DFT results

When a neutral Pt vacancy in Ca3PtZn2 in Pnma is calculated with r²SCAN, the change in total cell magnetization due to one vacancy is 0.00 μB.
When a neutral Ge vacancy in CdGeI4 in C2/m is calculated with r²SCAN+rVV10, the change in total cell magnetization due to one vacancy is 1.23 μB.
We ran r²SCAN on a neutral zirconium vacancy defect (Vac_Zr) in 1T-ZrTe2 and found that its change in total cell magnetization due to one vacancy is 0.00 μB.
We ran r²SCAN on a neutral nitrogen vacancy defect (Vac_N) in Mo3 N2 in C2/m and found that its change in total cell magnetization due to one vacancy is 0.00 μB.
We ran r²SCAN on a neutral aluminum vacancy defect (Vac_Al) in Al1 Se1 Y2 in Cmcm and found that its change in total cell magnetization due to one vacancy is 0.00 μB.
When a neutral zirconium vacancy defect (Vac_Zr) in monoclinic ZrO2 in P2_1/c is calculated with r²SCAN, the change in total cell magnetization due to one vacancy is 0.00 μB.